First-principles data

r2SCAN meta-GGA predicts that the (1 0 2) surface of chalcopyrite beryllium silicon nitride (top layer BeSiN2, then BeSiN2) has an outward displacement of the outermost Be atoms relative to the slab centre of -0.19 Å and an outward displacement of the outermost Si atoms relative to the slab centre of -0.21 Å.

r²SCAN+U+rVV10 predicts that the (0 0 1) surface of monoclinic CoC2O4·2H2O (top layer 2 O, then CH2, pattern: 1 of 2 that end so) has an outward displacement of the outermost O atoms relative to the slab centre of 0.03 Å.

r2SCAN meta-GGA gives the (0 0 1) surface of YCoAl2 (space group #63) (top layer Al, then YCo) an outward displacement of the outermost Al atoms relative to the slab centre of -0.12 Å.

r2SCAN meta-GGA predicts that the (1 1 0) surface of kusachiite (copper bismuth oxide) (top layer half a plane of Bi, then 2 O) has an outward displacement of the outermost Bi atoms relative to the slab centre of -0.49 Å.

r2SCAN meta-GGA predicts that the (1 1 0) surface of yttrium platinum antimonide (YPtSb) (space group #216) (top layer YPtSb, then YPtSb) has an outward displacement of the outermost Y atoms relative to the slab centre of -0.02 Å, an outward displacement of the outermost Pt atoms relative to the slab centre of -0.22 Å and an outward displacement of the outermost Sb atoms relative to the slab centre of 0.13 Å.

r2SCAN meta-GGA predicts that the (101) surface of Mn2As (space group P4/nmm) (ending in Mn over Mn and As) has an outward displacement of the outermost Mn atoms relative to the slab centre of -0.59 Å.

r2SCAN meta-GGA predicts that the (0 1 1) surface of LuZn2 (space group #74) (top layer Zn, then Lu) has an outward displacement of the outermost Zn atoms relative to the slab centre of -0.18 Å.

r2SCAN meta-GGA predicts that the (0001) surface of ZnFeIrO6 (space group P-31c) (ending in half a plane of Zn over 3 O) has an outward displacement of the outermost Zn atoms relative to the slab centre of -0.83 Å.